Simulation summary

Within HSE06 hybrid DFT, CaSb₂O₆ (space group No. 12) is found to have a computed smallest direct gap of 3.896 eV.